With DFT (r2SCAN), we obtain for BaNi2N4 (barium nickel nitride) (Cmmm, No. 65) an absolute value of the nuclear quadrupole coupling constant of nickel of 11.2 MHz, a frequency of the uppermost Ni NQR line of 5.98 MHz, an EFG tensor eigenvalue Vzz for N of -1.06 ×10²¹ V/m², an asymmetry parameter of the electric field gradient at N of 0.70, an absolute value of the nuclear quadrupole coupling constant of nitrogen of 0.522 MHz and a frequency of the uppermost N NQR line of 0.483 MHz.
Calculations on the (11-20) surface of MgSnCoF6 (P312) (8.0 Å film) with DFT (r2SCAN) yield a net magnetization of 0.33 μ_B/atom.
Calculations on K on GaSb(110) with DFT (r2SCAN) yield a specific interfacial energy of -0.629 J/m2.
Calculations on Sc3GaO6 (Cmc21) with DFT (r2SCAN) yield a √⟨u²⟩ per Cartesian component for Sc at 0 K of 0.041 Å, a √⟨u²⟩ per Cartesian component for Ga at 0 K of 0.037 Å and a √⟨u²⟩ per Cartesian component for O at 0 K of 0.054 Å.
Calculations on Sc4Hf4Hg3PbB12 (P3m1) with DFT (r2SCAN) yield a mass density of 9.64 g/cc, a decomposition energy ΔEd (compound minus competing phases) of 59 meV atom⁻¹, a cohesive energy Ec of 5.81 eV/atom and a density of states at the Fermi level of 0.33 per eV per atom.
With hybrid DFT (HSE06), we obtain for wurtzite CdSe (P63mc) (+6.75% shear strain between [0001] and [11-20]) a calculated bandgap of 1.41 eV. Experiment gives unstrained CdSe (hexagonal, P63mc) a band gap of 1.8 eV.
Calculations on IrBiSb (P21/c) with DFT (r2SCAN) yield an energy above the hull (EAH) of 0.0 meV atom⁻¹, a cohesive energy Ec of 4.25 eV/atom, a mass density of 12.19 g/cc and a formation energy E_f calculated with spin–orbit coupling (SOC) of -0.213 eV/atom.
With DFT (r2SCAN), we obtain for N(O) (next to 2 Hf and 1 Mn) in HfMnO4 (hafnium manganese oxide) (P2/c, No. 13) (1 in 16) (remark: not the ground state) an a-axis length of 4.737 Å, a b lattice parameter of 5.237 Å, a length of lattice vector c of 5.021 Å, an average nearest-neighbor distance at the 3-coordinate dopant site of 2.070 Å and a relative change in volume per atom of 0.893 %.
Calculations on a (10-14) slab of YTaC2 (yttrium tantalum carbide) (R-3m, No. 166) with DFT (r2SCAN) yield a work function φ of 3.70 eV.
With r2SCAN with HSE06 band edges, we obtain for F(O) in GaVO4 (gallium vanadium oxide) (Cmcm, No. 63) (site 8f at 0 0.24 0.03) (remark: further charges may be stable) a zero-phonon energy for hole capture at a centre of charge 0 of 3.01 eV, a Franck-Condon shift dFC for capture of a hole by a center of charge 0 of 1.04 eV, an average phonon energy for hole capture in charge state 0 of 79 meV, a lower bound on the Huang–Rhys factor S for hole capture in charge state 0 of 13.1, a classical hole capture barrier (q = 0) of 0.94 eV and a photoluminescence peak energy for radiative recombination of a valence-band hole with the defect in charge state 0 of 1.98 eV.
With DFT (r2SCAN), we obtain for Y8As3PS3 (R-3m, No. 166) a rigidity modulus of 52.3 GPa, an elastic modulus (E) of 129 GPa, a lateral contraction ratio ν of 0.23, a mass density of 4.88 g/cc, a modulus of hydrostatic compression of 80.4 GPa and an A^U of 0.49.
With DFT (r2SCAN), we obtain for the (010) Mg2AsN3 surface (Cmc2_1, No. 36) (terminated by N over Mg2As, from the bulk band edges) a surface electron affinity (EA) of 2.04 eV.